DFT results

When Ag3TlGa2S6 (I-4) is calculated with DFT (r2SCAN), the conventional cell volume is 1098 Å³ and the number of atoms in the cell is 48.